{"formula": "CsCl-type LiPd", "sg": "Pm-3m", "xc": "DFT-r2SCAN", "calculated density [g/cm³]": 7.26, "energy relative to competing phases [meV/atom]": 23, "atomization energy per atom [eV atom⁻¹]": 3.23, "D(EF) [per eV per atom]": 0.28}
{"formula": "OsN2Br2", "sg": "Immm, No. 71", "xc": "rev-vdW-DF2", "calculated density [g/cm³]": 6.06, "energy relative to competing phases [meV/atom]": -19}
{"formula": "RaAuH2", "sg": "P4/mbm", "xc": "DFT-r2SCAN", "calculated density [g/cm³]": 9.25, "energy relative to competing phases [meV/atom]": 69, "atomization energy per atom [eV atom⁻¹]": 2.80, "D(EF) [per eV per atom]": 0.30}
{"formula": "MnF3 (manganese(III) fluoride)", "sg": "C2/c, No. 15", "xc": "r²SCAN+U", "calculated density [g/cm³]": 3.69, "energy relative to competing phases [meV/atom]": -92, "experimental value": "density 3.701 g/cm³ (monoclinic, VF3 type, powder, 291 K, X-ray diffraction)"}
{"formula": "Na3Sc2B3O9", "sg": "R-3c, No. 167", "xc": "DFT-r2SCAN", "calculated density [g/cm³]": 2.62, "energy relative to competing phases [meV/atom]": 4, "atomization energy per atom [eV atom⁻¹]": 6.11}
{"formula": "Ta3Bi2S6", "sg": "P-62m, No. 189", "xc": "DFT-r2SCAN", "calculated density [g/cm³]": 7.67, "energy relative to competing phases [meV/atom]": -40, "atomization energy per atom [eV atom⁻¹]": 5.22, "D(EF) [per eV per atom]": 0.30}
{"formula": "LiCo3S8", "sg": "R-3", "xc": "DFT-r2SCAN", "calculated density [g/cm³]": 4.18, "energy relative to competing phases [meV/atom]": 14, "atomization energy per atom [eV atom⁻¹]": 3.81, "D(EF) [per eV per atom]": 0.26}
{"formula": "ordered Ba0.5Ca0.5", "sg": "Fd-3m, No. 227", "xc": "DFT-r2SCAN", "calculated density [g/cm³]": 2.83, "D(EF) [per eV per atom]": 0.88}
{"formula": "PtGaO2", "sg": "R-3m", "xc": "DFT-r2SCAN", "calculated density [g/cm³]": 11.00, "energy relative to competing phases [meV/atom]": 32, "atomization energy per atom [eV atom⁻¹]": 4.95, "D(EF) [per eV per atom]": 0.12}
{"formula": "CoK3O4", "sg": "I-42m, No. 121", "xc": "r²SCAN+U", "calculated density [g/cm³]": 2.77, "energy relative to competing phases [meV/atom]": 111}
{"formula": "W2TiC3", "sg": "R3m, No. 160", "xc": "DFT-r2SCAN", "calculated density [g/cm³]": 12.10, "atomization energy per atom [eV atom⁻¹]": 7.67, "D(EF) [per eV per atom]": 0.09}
{"formula": "LuK3I6", "sg": "C2, No. 5", "xc": "r²SCAN+rVV10", "calculated density [g/cm³]": 3.85, "energy relative to competing phases [meV/atom]": 30, "atomization energy per atom [eV atom⁻¹]": 3.21}
{"formula": "Sn2Ni2Ca13", "sg": "Immm, No. 71", "xc": "DFT-r2SCAN", "calculated density [g/cm³]": 2.61, "atomization energy per atom [eV atom⁻¹]": 2.74, "D(EF) [per eV per atom]": 0.556}
{"formula": "BiSrLiTe", "sg": "P4/nmm, No. 129", "xc": "r²SCAN+rVV10", "calculated density [g/cm³]": 6.08, "energy relative to competing phases [meV/atom]": 25, "atomization energy per atom [eV atom⁻¹]": 3.36, "D(EF) [per eV per atom]": 0.17}
{"formula": "BiLuSe3", "sg": "P21/m, No. 11", "xc": "r²SCAN+rVV10", "calculated density [g/cm³]": 7.24, "energy relative to competing phases [meV/atom]": 32, "atomization energy per atom [eV atom⁻¹]": 4.26}
{"formula": "CdAgBr3", "sg": "R3c, No. 161", "xc": "DFT-PBEsol", "calculated density [g/cm³]": 5.72}
{"formula": "Mn5Br6Cl6", "sg": "P1, No. 1", "xc": "r²SCAN+rVV10", "calculated density [g/cm³]": 3.77, "energy relative to competing phases [meV/atom]": 31, "atomization energy per atom [eV atom⁻¹]": 3.30}
{"formula": "PbVZr6", "sg": "Pm-3, No. 200", "xc": "DFT-PBE", "calculated density [g/cm³]": 7.57, "energy relative to competing phases [meV/atom]": 93, "atomization energy per atom [eV atom⁻¹]": 5.68, "D(EF) [per eV per atom]": 1.45}
{"formula": "Sn5Ca2Sb", "sg": "P4/mmm, No. 123", "xc": "DFT-r2SCAN", "calculated density [g/cm³]": 6.16, "energy relative to competing phases [meV/atom]": 122, "atomization energy per atom [eV atom⁻¹]": 3.24, "D(EF) [per eV per atom]": 0.46}
{"formula": "Au2Ca2Ba3Te2", "sg": "R-3m, No. 166", "xc": "r²SCAN+rVV10", "calculated density [g/cm³]": 5.57, "energy relative to competing phases [meV/atom]": 89, "atomization energy per atom [eV atom⁻¹]": 3.87, "D(EF) [per eV per atom]": 0.29}
{"formula": "perovskite AlSc3N", "xc": "r²SCAN+rVV10", "calculated density [g/cm³]": 3.44, "energy relative to competing phases [meV/atom]": -80, "atomization energy per atom [eV atom⁻¹]": 5.46, "D(EF) [per eV per atom]": 0.48}
{"formula": "RuMnLiBr6", "sg": "C2, No. 5", "xc": "r²SCAN+U+rVV10", "calculated density [g/cm³]": 4.57, "energy relative to competing phases [meV/atom]": 47}
{"formula": "PdCa3Sr", "sg": "Pm-3m, No. 221", "xc": "DFT-r2SCAN", "calculated density [g/cm³]": 2.74, "atomization energy per atom [eV atom⁻¹]": 2.74}
{"formula": "PbCaSn2O6", "sg": "P4/mmm", "xc": "DFT-PBEsol", "calculated density [g/cm³]": 7.248, "⟨dNN⟩ [Å]": 2.190, "lattice parameter a [Å]": 5.731, "lattice parameter c [Å]": 4.050, "average Sn-site bond length (6 nearest neighbors) [Å]": 2.026}